r²SCAN+rVV10 predicts that C4H6N14Ni (P-1) has an average partial charge on nickel by Bader partitioning of 1.29 e, an average partial charge on carbon by Bader partitioning of 0.72 e, an average partial charge on nitrogen by Bader partitioning of -0.36 e and an average partial charge on hydrogen by Bader partitioning of 0.14 e.

r²SCAN gives Zr3Ir2PdZn3 (P-62m) an average partial charge on zirconium by Bader partitioning of 1.68 e, an average partial charge on iridium by Bader partitioning of -1.93 e, an average partial charge on palladium by Bader partitioning of -1.09 e and an average partial charge on zinc by Bader partitioning of -0.04 e.